DFT results

Q: What does EAM (force field) give for Pt4PdNi (Cmmm)?
A: The unit cell volume is 175.5 Å³ and the number of atoms in the cell is 12.

Q: What does HISS+SOC give for Mg₆RhAg (I4/mmm)?
A: The unit cell volume is 309.6 Å³ and the number of formula units Z is 2.

Q: What does PBEsol give for TiCuZnSn (Pmmm)?
A: The conventional cell volume is 62.27 Å³ and the number of atoms in the cell is 4.

Q: What does EAM (force field) give for L12 AgPd₃?
A: The cell volume V (Z = 1) is 60.68 Å³.

Task: estimate the MACE-MPA-0 (machine-learned potential) result for BaCaTi2O6 (P4/mmm).
Answer: unit-cell volume 124.3 Å³ and number of atoms in the cell 10

Task: estimate the r2SCAN result for Zr₅B₄ (R3̄m).
Answer: unit cell volume (hexagonal axes) 397.4 Å³ and number of atoms in the cell 27

Task: estimate the PET-OMat-S (machine-learned potential) result for FeSi-type PtAl.
Answer: volume of the unit cell 118.6 Å³ and number of formula units Z 4

Q: What does PET-OMAD-S (machine-learned potential) give for Cd2STe (R3m)?
A: The cell volume (hexagonal axes) is 350.8 Å³ and the number of atoms in the cell is 12.

Q: What does PBE+D3(BJ) give for SrO (P4/nmm)?
A: The unit cell volume (Z = 2) is 67.07 Å³ and the volume per atom is 16.77 Å³.

Q: What does PBEsol give for Zr₄Fe₂Pt₂SbAs₃ (C2)?
A: The unit cell volume is 437.9 Å³, the number of formula units Z is 2 and the volume per atom is 18.25 Å³.

Q: What does MACE-MPA-0 (machine-learned potential) give for CoIrNi₂Si₈ (R3̄m)?
A: The unit cell volume (hexagonal axes) is 498.5 Å³, the number of formula units Z is 3 and the volume per atom is 13.85 Å³.

Q: What does r2SCAN give for Pt₂B (P6₃/mmc)?
A: The volume of the conventional unit cell (Z = 2) is 76.68 Å³.

Q: What does r2SCAN give for Mg3Y3CuSi2 (P-62m)?
A: The cell volume V is 191.0 Å³, the number of formula units Z is 1 and the volume per atom is 21.22 Å³.

Task: estimate the r2SCAN result for Ti₂NbSn (Cmcm).
Answer: volume of the unit cell (16 atoms) 287.9 Å³ and volume per atom 17.99 Å³

Q: What does r2SCAN give for HgSnF₆ (R3̄)?
A: The volume of the unit cell (hexagonal axes) is 365.3 Å³, the number of formula units Z is 3 and the volume per atom is 15.22 Å³.

Task: estimate the r2SCAN result for Sc₄Cr₅WO₂₄ (Cmm2).
Answer: volume of the conventional unit cell (Z = 2) 974.4 Å³ and volume per atom 14.33 Å³